Computed values

When Ba2Sr2In2N (space group I41/amd) is calculated with r2SCAN, the volume of the unit cell is 900.5 Å³ and the number of atoms in the cell is 28.
When YbMgAu (space group Pnma, orthorhombic) is calculated with r2SCAN, the unit cell volume (12 atoms) is 272.6 Å³.
When γ-trigermanium tetranitride is calculated with rev-vdW-DF2, the volume of the conventional unit cell is 567.3 Å³, the number of atoms in the cell is 56 and the volume per atom is 10.13 Å³.
When Ni₇Ge₄ (space group Imm2, orthorhombic) is calculated with r2SCAN, the unit cell volume is 264.7 Å³ and the number of formula units Z is 2.
We ran HSE06 on Ce₂Ir₃PdSi₄ (space group P4̄m2, tetragonal) (remark: doubtful) and found that its cell volume V (10 atoms) is 173.5 Å³.
When FeTeSe (space group Pmn21) is calculated with PBEsol, the volume of the conventional unit cell is 108.7 Å³ and the number of atoms in the cell is 6.
We ran PBEsol on HfSn (space group R3̄m, rhombohedral) and found that its cell volume (hexagonal axes) is 129.6 Å³ and its number of atoms in the cell is 6.
When ZrNi₂Cu (space group I4̄m2, tetragonal) is calculated with PBEsol, the unit-cell volume is 104.2 Å³ and the number of atoms in the cell is 8.
We ran r2SCANh on ZnAl₂Te₄ (zinc aluminum telluride) (space group I4̄, tetragonal) and found that its unit cell volume is 433.6 Å³ and its number of formula units Z is 2.
When Fe4Ir4Mn4AlGa3 (space group P-43m) is calculated with PBEsol, the conventional cell volume is 206.0 Å³, the number of formula units Z is 1 and the volume per atom is 12.87 Å³.
We ran r2SCAN+D4 on B₄S₆Cl₄ (space group P1, triclinic) and found that its conventional cell volume is 334.5 Å³, its number of atoms in the cell is 14 and its volume per atom is 23.89 Å³.
When Na₂Mn₃VO₈ (space group R3̄m, rhombohedral) is calculated with PBEsol, the cell volume V (hexagonal axes) is 448.9 Å³ and the number of atoms in the cell is 42.
When Ag7TaO6 (space group R3) is calculated with r2SCAN, the volume of the conventional unit cell (hexagonal axes, Z = 3) is 663.6 Å³.
When Ni₃PdGe₂Si₂ (space group Pm, monoclinic) is calculated with PBEsol, the unit cell volume is 105.4 Å³ and the number of atoms in the cell is 8.
When SrMg₂Ge₂ (space group I4/mmm, tetragonal) is calculated with PBEsol, the unit cell volume (10 atoms) is 230.1 Å³.
We ran r2SCAN+D3(BJ) on TiPtS4 (space group P2/m) and found that its unit cell volume (Z = 1) is 114.6 Å³.
We ran SevenNet-0 (machine-learned potential) on Zr₂BiN (space group P6₃/mmc, hexagonal) (remark: doubtful: it relaxed to a cell whose proportions differ from the given one's by over 8%) and found that its volume of the conventional unit cell is 147.4 Å³ and its number of formula units Z is 2.
When Sc₄PtNi₂Ga (space group R3̄m, rhombohedral) is calculated with HSE06, the unit cell volume (hexagonal axes, Z = 3) is 410.1 Å³ and the volume per atom is 17.09 Å³.
When Si₅C₃Ge₂ (space group I4̄m2, tetragonal) is calculated with MACE-MPA-0 (machine-learned potential) (remark: doubtful: it relaxed to a cell whose proportions differ from the given one's by over 8%), the unit cell volume (20 atoms) is 279.6 Å³.
We ran r2SCAN on thiospinel CuTi₂S₄ and found that its volume of the conventional unit cell (Z = 8) is 992.8 Å³.
We ran MACE-MPA-0+D3(BJ) (machine-learned potential) on BiBO₃ (bismuth orthoborate) (space group P2₁/c, monoclinic) and found that its unit cell volume is 261.9 Å³ and its number of formula units Z is 4.
When Ga3PAsSb (space group P3m1) is calculated with PET-MAD-S 1.6 (machine-learned potential), the unit cell volume (24 atoms) is 573.1 Å³ and the volume per atom is 23.88 Å³.
We ran r2SCAN on MgBeS₂ (space group I4̄2d, tetragonal) and found that its conventional cell volume is 290.4 Å³ and its number of atoms in the cell is 16.
We ran SevenNet-0 (machine-learned potential) on SrCaZrRuO₆ (space group I4̄, tetragonal) and found that its unit cell volume is 261.6 Å³ and its number of atoms in the cell is 20.
We ran HSE06 on AgAlSe2 (space group P-4m2) and found that its unit-cell volume (4 atoms) is 98.75 Å³.
We ran SevenNet-0 (machine-learned potential) on Nb₂AlC MAX phase and found that its unit cell volume (8 atoms) is 118.4 Å³.
We ran PBEsol on TiNb₅Mo₄Co₂ (space group I4mm, tetragonal) and found that its unit cell volume is 369.0 Å³ and its number of formula units Z is 2.
We ran HSE06 on Cu₂MgS₂ (space group I4̄2d, tetragonal) and found that its volume of the unit cell (Z = 4) is 413.8 Å³.
We ran r2SCAN+D3(BJ) on ordered MoS₀.₅Se₁.₅ (space group Pmn2₁, orthorhombic) and found that its cell volume is 238.1 Å³ and its number of atoms in the cell is 12.
We ran r2SCAN on WTi₂VC₄ (space group Pmm2, orthorhombic) and found that its unit cell volume (8 atoms) is 82.51 Å³.
When ScSbSe₂Te (space group R3m, rhombohedral) is calculated with PBE+D3(BJ), the volume of the conventional unit cell (hexagonal axes, 15 atoms) is 392.2 Å³.
When AgNi2Se3 (space group P-3m1) is calculated with r2SCAN, the unit cell volume (12 atoms) is 220.6 Å³ and the volume per atom is 18.38 Å³.